Computed values

According to r2SCAN+rVV10, NiPtTe2 in R3m has a total spin moment per formula unit of 0.00 μB.
At the BEEF-vdW level, Fe2GeO4 in Fd-3m shows a total spin moment per formula unit of 8.00 μB.
According to HSEsol, INdO in P4/nmm (remark: other calculations of this phase find no net moment) has a total spin moment per formula unit of 3.0 μB.
At the hybrid DFT (HSE06) level, zinc-blende BeSe in F-43m shows a total spin moment per formula unit of 0.00 μB.
At the DFT (r2SCAN) level, Co2Si3 in P-3m1 shows a total spin moment per formula unit of 0.00 μB.
At the r2SCAN+U level, Sr6Mn2RuO12 in C2/m shows a total spin moment per formula unit of 4.00 μB.
At the DFT (r2SCAN) level, Mn2O15Pb5Ti3 in Pmm2 (remark: another spin order may be lower) shows a total spin moment per formula unit of 6.05 μB.
According to HSE03, AgCoCu2 in Pmm2 (remark: another spin order may be lower) has a total spin moment per formula unit of 1.97 μB.